DFT results

Q: What does EV93 give for the Ca3 Pd1 Zn8 (100) surface (space group C2/m) (4.4 Å film)?
A: The work function is 2.89 eV.

Q: What does r2SCAN give for Cu1 S7 Si1 Y3 (space group P63)?
A: The vibrational free energy (50 K) is 42 meV/atom, the vibrational free energy (100 K) is 39 meV/atom, the vibrational free energy (200 K) is 25 meV/atom, the vibrational free energy (298 K) is 1 meV/atom, the vibrational free energy (600 K) is -114 meV/atom and the vibrational free energy (1000 K) is -325 meV/atom.

Task: estimate the r²SCAN+rVV10 with HSE06 band edges result for nickel replacing molybdenum in Mo1 S1 Se1 (space group P-3m1) (remark: further charges may be stable).
Answer: transition level above valence band (+1/0) 0.06 eV, transition level below conduction band (+1/0) 1.24 eV, transition level above valence band (0/-1) 0.53 eV, transition level below conduction band (0/-1) 0.76 eV, transition level above valence band (-1/-2) 1.01 eV and transition level below conduction band (-1/-2) 0.29 eV

Q: What does LDA give for a film with its surfaces parallel to the (100) planes of Co1 Pt2 Zr1 (about 8 Å thick ({110} on the underlying tetragonal axes))?
A: The work function is 4.26 eV.

Task: estimate the r2SCAN result for TaFe4Pd (space group F-43m).
Answer: magnetisation 1.35 T and spin polarisation at Fermi level 20 %

Task: estimate the r2SCAN result for Ca3Ga4Ge2 (space group P-62m).
Answer: permittivity at 633 nm (ε1) 3.8 and permittivity at 633 nm (ε2) 33

Task: estimate the r²SCAN+rVV10 shifted to the HSE06 gap result for Bi2 In4 S9 (space group P21/m).
Answer: refractive index at 589 nm (at 6° from c) 3.08, refractive index at 589 nm (nearly perpendicular to the bc plane) 3.13 and refractive index at 589 nm (along b) 3.19

Task: estimate the PET-OMat-S (machine-learned potential) result for Pb4 S1 Se2 Te1 (space group R3m).
Answer: volume 30.5 Å³/atom

Task: estimate the r²SCAN+U+rVV10 result for Br5 Cu1 K1 Mn1 (space group C2/c).
Answer: site moments (Cu) -0.45 μB and site moments (Mn) 4.45 μB

Q: What does r²SCAN+rVV10 give for C10H12N2NiO6S2 (space group P-1)?
A: The mean Bader charge (N) is -1.32 e, the mean Bader charge (H) is 0.28 e, the mean Bader charge (Ni) is 1.36 e, the mean Bader charge (C) is 0.17 e, the mean Bader charge (O) is -1.32 e and the mean Bader charge (S) is 2.06 e.

Q: What does r2SCAN give for Au1 C2 P1 Ti4 (space group P-6m2)?
A: The plasma frequency is 3.24 eV, the rms Fermi velocity is 2.85 ×10⁵ m/s, the resistivity times mean free path is 14.5 ×10⁻¹⁶ Ω m², the lowest plasma frequency is 1.74 eV, the highest plasma frequency is 3.77 eV and the resistivity times mean free path along best axis is 11.0 ×10⁻¹⁶ Ω m².

Task: estimate the rMS-RPBEl result for Mn7Fe (space group Fm-3m) (remark: doubtful).
Answer: density of states within about 0.4 eV of the Fermi level 1.212 states/eV per atom, spin polarisation near the Fermi level 6.78 % and largest spin moment on one atom 2.130 μB